{"formula": "monoclinic Cu3F8", "sg": "P2_1/c", "xc": "r2SCAN meta-GGA", "unit cell volume [Å³]": 257.2, "number of atoms in the cell": 22}
{"formula": "monoclinic Pd2BiSbAs2", "sg": "P2_1", "xc": "optPBE-vdW", "volume of the unit cell (12 atoms) [Å³]": 266.2}
{"formula": "orthorhombic Na2GeO3", "sg": "Cmc2_1", "xc": "r2SCAN+rVV10", "unit cell volume (24 atoms) [Å³]": 324.4, "volume per atom [Å³]": 13.52}
{"formula": "triclinic Si3H3OBr7·H2O", "sg": "P1", "xc": "r2SCAN+D4", "unit-cell volume [Å³]": 420.8, "number of atoms in the cell": 17, "volume per atom [Å³]": 24.75}
{"formula": "rhombohedral La2Hf5Be12", "sg": "R-3m", "xc": "r2SCAN meta-GGA", "cell volume V (hexagonal axes) [Å³]": 848.2, "number of formula units Z": 3, "volume per atom [Å³]": 14.88}
{"formula": "monoclinic InGa5P6", "sg": "Cm", "xc": "GFN1-xTB (tight binding)", "unit-cell volume (Z = 2) [Å³]": 549.1}
{"formula": "cubic HfVF6", "sg": "Fm-3m", "xc": "MACE-MPA-0 (machine-learned potential)", "unit cell volume (32 atoms) [Å³]": 555.2, "volume per atom [Å³]": 17.35}
{"formula": "MgZn3O4", "sg": "Pmc21", "xc": "PET-MAD-S 1.6 (machine-learned potential)", "cell volume V (16 atoms) [Å³]": 188.9, "volume per atom [Å³]": 11.81}
{"formula": "rhombohedral BaB2ZrO6", "sg": "R-3", "xc": "MACE-MPA-0 (machine-learned potential)", "unit cell volume (hexagonal axes, 30 atoms) [Å³]": 410.8}
{"formula": "InGa2As3", "sg": "Imm2", "xc": "DFT (PBEsol)", "unit cell volume (12 atoms) [Å³]": 295.2}
{"formula": "triclinic EuMg3(BF4)8", "sg": "P-1", "xc": "r2SCAN+rVV10", "volume of the conventional unit cell [Å³]": 497.6, "number of formula units Z": 1, "volume per atom [Å³]": 11.31}
{"formula": "orthorhombic In2GaP3", "sg": "Cmc2_1", "xc": "GFN1-xTB (tight binding)", "unit-cell volume [Å³]": 595.9, "number of formula units Z": 4, "volume per atom [Å³]": 24.83}
{"formula": "tetragonal CaLa2Mg", "sg": "P4mm", "xc": "r2SCAN meta-GGA", "cell volume [Å³]": 141.1, "number of atoms in the cell": 4, "volume per atom [Å³]": 35.28}
{"formula": "tetragonal W5Ti3", "sg": "P-4m2", "xc": "PET-MAD-S 1.6 (machine-learned potential)", "unit cell volume [Å³]": 129.6, "number of atoms in the cell": 8}
{"formula": "hexagonal Sc2InS", "sg": "P6_3/mmc", "xc": "DFT (PBEsol)", "unit cell volume [Å³]": 162.1, "number of formula units Z": 2}
{"formula": "TlTaS3", "sg": "Pnma", "xc": "PET-OMat-S (machine-learned potential)", "conventional cell volume (Z = 4) [Å³]": 492.4}